PBEsol run on Ta2IrNiSi4 (space group Pm) finished: cell volume (Z = 1) = 113.9 Å³, volume per atom = 14.24 Å³
HSE06+D3(BJ) run on TiS2 (space group P63mc) finished: cell volume (Z = 2) = 109.5 Å³